* FeZrF6 [Immm, No. 71]: r2SCAN+U average Fe Bader charge 1.66 e, average Zr Bader charge 2.91 e, average F Bader charge -0.76 e
* hexagonal PtPb: r2SCAN average Pt Bader charge -0.68 e, average Pb Bader charge 0.68 e
* WMo2MnB4 [Amm2, No. 38]: r2SCAN average W Bader charge 0.85 e, average Mo Bader charge 0.75 e, average Mn Bader charge 0.73 e, average B Bader charge -0.77 e
* Sc2N [R-3m, No. 166]: r2SCAN average N Bader charge -2.08 e